{"formula": "barium in copper at 650 K", "xc": "DFT (r2SCAN)", "free energy of grain boundary segregation [eV]": -2.26, "minimum segregation energy [eV]": -2.83, "change in crystal volume due to one solute atom [Å3]": 25.4}